DFT results

Pt5GaSn (#123) by r²SCAN → bare conduction-electron plasma energy Ep 4.15 eV, minimum Drude plasma frequency over polarization directions 3.81 eV, lowest volume plasmon energy Ep 20.54 eV, Q_LSP (−ε′/ε″) at 633 nm 0.12, solar absorptance αs (opaque) 37 %, visible light transmittance of a 10 nm film 15 %
Zr2CoP (#11), (012)-oriented surface, spin-restricted by PBEsol → vacuum work function 3.97 eV
Cs2OsO2Cl4 (#139) by r2SCAN+rVV10 → average Bader volume of Cs 36.4 Å3, average Bader volume of Os 11.8 Å3, average Bader volume of O 18.9 Å3, average Bader volume of Cl 30.0 Å3
CuCd2GaTe4 (#82), bands: hse06, direction: fastest, kelvin: 300, field: 100, length: 50 by ensemble Monte Carlo (on r2SCAN's valleys corrected by HSE06) → electron vd,max 1.23 10⁷ cm/s, field E at which electron vd reaches 90% of v_max 5.6 kV/cm, electron peak-velocity field 7.8 kV/cm, drop in electron drift velocity from its peak to its value at twice the peak field 22 %, electron drift velocity at 100 kV/cm 0.44 10⁷ cm/s, ensemble-averaged electron energy at a field strength of 100 kV/cm 0.721 eV
V2FePt3 (#65) by r2SCAN with spin–orbit coupling → m_orb(V) for M ∥ b 0.020 Bohr magnetons, μ_orb of V (spins ∥ a) 0.027 Bohr magnetons
wurtzite MgSe (#186), vanadium substituting for Mg by r2SCAN+rVV10 with HSE06 band edges → (2+/+) defect level above the top of the valence band 0.05 eV, (2+/+) defect level below the bottom of the conduction band 3.63 eV, (+/0) defect level above the top of the valence band 1.98 eV, (+/0) defect level below the bottom of the conduction band 1.70 eV
Sc2Ni3Al9 (C2/c) by r²SCAN → K0 120 GPa
Ba2NdNbO6 (#225) by r²SCAN → me* 0.70 m₀
maricite NaMnPO4 by r2SCAN+U and HSE06 → ε_inf 2.79, ε_ionic 12.4, optical refractive index 1.67, birefringence Δn 0.016, below-gap reflectance 0.063, electronic polarizability 7.14 Å³ per formula unit; vs observed: refractive index = 1.684 (natrophilite, at 589 nm, greatest principal value)
Fe2Co2Ge (#166), (0001)-oriented surface, outermost layer Ge, subsurface Co by r²SCAN → vacuum work function 4.95 eV
BaCa2PdO5 (Immm), electrons by r2SCAN with spin–orbit coupling (remark: The undoped crystal's own electrons and holes change the coefficient by 10 μV/K or more up to 10²⁰ per cm³ at 300 K, up to 10²⁰ at 600 K and up to 10²⁰ at 900 K, and the second set's often at heavier doping and lower temperature too. Those values hang on the overlap, and on giving electrons and holes the same relaxation time. r2SCAN can close a real gap. HSE06 gives these bands a gap of 1.29 eV) → max. power factor/τ (Seebeck magnitude ≥ 100 μV/K, T = 300 K) 29 ×10¹⁰ W/(m K² s)
Ni3Pt4Zn2 (#12) by r²SCAN → principal EFG component Vzz at the Zn site -1.89 ×10²¹ V/m², Zn quadrupolar asymmetry parameter ηQ 0.89, magnitude of the Zn quadrupole coupling constant 5.58 MHz, highest Zn NQR frequency 1.50 MHz
Mg14ZnFeO16 (#47) by r2SCAN+U → one-dimensional rms displacement of Mg atoms at 0 K 0.047 angstrom, one-dimensional rms displacement of Zn atoms at 0 K 0.039 angstrom, one-dimensional rms displacement of Fe atoms at 0 K 0.039 angstrom, one-dimensional rms displacement of O atoms at 0 K 0.051 angstrom
LiLuTe2 (#164) by r²SCAN → K0 35 GPa
CdI2-type VCl2 by MACE-MPA-0 (a learned potential that was trained on PBE), at its own relaxed structure and not DFT's → V/N 24.6 Å^3/atom
TiVMo2N2 (#38) by PBEsol → N(E) within ~0.2 eV of EF 0.625 states/eV per atom
TiMo2Ga2 (P4/mbm), (100) surface, 10.0 Å film by HSE06 (remark: doubtful: it includes the strain energy of another functional's geometry) → γ_surf 2.92 J/m^2
DyFeB4 (Cmmm) by r²SCAN → K0 204 GPa
Fm-3m Na2Se(110)/Fd-3m Si(111) heterostructure, lattice match 2 by r2SCAN+rVV10 with HSE06 band edges → valence band offset of the film with respect to the substrate -1.94 eV, conduction band offset of the film with respect to the substrate -0.111 eV
Pt5Ge2 (#15), (100)-oriented surface, 10.7 Å thick layer by HSE06 (remark: doubtful: it includes the strain energy of another functional's geometry) → γ_surf 1.09 J/m^2
K2GaF5 (P4/mmm) by SG4 → K0 24 GPa
Nb3TeI7 (P3m1) by r2SCAN+rVV10 → calculated spin-orbit-corrected direct band-gap energy 0.55 eV
SrCa2SnO (P4/mmm) by PBEsol → K0 55 GPa
half-Heusler HfPdSn, evaluated at temperature T = 300 K by r²SCAN → median free path ℓ of the phonons that carry heat 61 nm, median phonon group velocity (heat-carrying modes) 2.3 km/s, median lifetime of the phonons responsible for heat conduction 19 ps